According to r²SCAN, skutterudite cobalt triantimonide (evaluated at temperature T = 600 K) has an isotope-pure lattice thermal conductivity (LTC) of 6.0 W/(m K), a volumetric specific heat at constant volume of 1.76 MJ/(m³ K), a heat-capacity-weighted anharmonic phonon linewidth as a percentage of frequency of 0.90 and a cubic force at classical thermal amplitudes (% of harmonic) of 20.